DFT results

FeCo5Al4 (No. 166) / r2SCAN meta-GGA / unit cell volume (hexagonal axes, Z = 3): 342.0 Å³ / volume per atom: 11.40 Å³
HfTiO4 (No. 119) / PBE+U / unit cell volume: 157.2 Å³ / number of atoms in the cell: 12
Zn3CdO4 (P-43m) / GGA-PBEsol / unit cell volume (8 atoms): 102.7 Å³
ScPt5Ga2 (Pbam) / r2SCAN meta-GGA / unit cell volume (Z = 2): 249.0 Å³
Al5GaN2P3As (No. 8) / GGA-PBEsol / unit cell volume (24 atoms): 405.3 Å³
perovskite Ti3AlC / GGA-PBEsol / unit cell volume: 71.02 Å³ / number of formula units Z: 1
PtAg6Au (No. 123) / r2SCAN meta-GGA / unit cell volume (Z = 1): 135.5 Å³
wurtzite MgTe / optB88-vdW / unit cell volume: 136.5 Å³ / number of atoms in the cell: 4
Cd6SSe2Te3 (No. 156) / LAK / unit cell volume: 398.5 Å³ / number of formula units Z: 1 / volume per atom: 33.20 Å³
Ba3O (No. 67) / DFT-LDA / unit cell volume (16 atoms): 760.5 Å³ / volume per atom: 47.53 Å³
Hf3Te5Se (No. 146) / rVV10 / unit cell volume (hexagonal axes, 27 atoms): 827.2 Å³ / volume per atom: 30.64 Å³
MgAuZn2 (No. 59) / r2SCAN meta-GGA / unit cell volume: 126.2 Å³ / number of atoms in the cell: 8
C6H4N2O2S (No. 14) / r²SCAN+rVV10 / unit cell volume: 680.4 Å³ / number of formula units Z: 4 / volume per atom: 11.34 Å³
V5ZnGa4 (No. 123) / r2SCAN meta-GGA / unit cell volume (10 atoms): 142.4 Å³ / volume per atom: 14.24 Å³
InGaSb2 (No. 156) / PET-MAD-S 1.6+D3(BJ) (machine-learned potential) / unit cell volume: 125.7 Å³ / number of formula units Z: 1
Mg4Sn3GeSb8 (No. 1) / PET-MAD-S 1.6 (machine-learned potential) / unit cell volume (16 atoms): 543.1 Å³
GdHI2 (No. 194) / r²SCAN+rVV10 / unit cell volume: 217.4 Å³ / number of formula units Z: 2 / volume per atom: 27.17 Å³
In6Te7 (No. 11) / GGA-PBEsol / unit cell volume (Z = 2): 784.0 Å³
Sr2Zn (I4/mcm) / r2SCAN meta-GGA / unit cell volume (Z = 4): 463.1 Å³
Ca3MgB16 (No. 6) / vdW-DF2 / unit cell volume (Z = 1): 196.5 Å³ / volume per atom: 9.824 Å³
CsTlGe2Cl6 (P4/mmm) / MACE-MPA-0 (machine-learned potential) / unit cell volume (Z = 1): 300.2 Å³
Y2AlSi2 (Immm) / PET-MAD-S 1.6 (machine-learned potential) / unit cell volume: 203.0 Å³ / number of atoms in the cell: 10 / volume per atom: 20.30 Å³
CsLaSi2O6 (No. 123) / PET-OMAD-S (machine-learned potential) / unit cell volume: 107.7 Å³ / number of formula units Z: 1
BaPdZnAl (No. 160) / HSEsol+SOC / unit cell volume (hexagonal axes): 292.9 Å³ / number of atoms in the cell: 12